formula	space group	theory	rms vibrational amplitude of magnesium along a single axis at T = 0 K [Å]	rms vibrational amplitude of nickel along a single axis at T = 0 K [Å]	rms vibrational amplitude of tin along a single axis at T = 0 K [Å]	rms vibrational amplitude of oxygen along a single axis at T = 0 K [Å]
MgNiSnO4	Imma	r²SCAN+U	0.049	0.038	0.030	0.052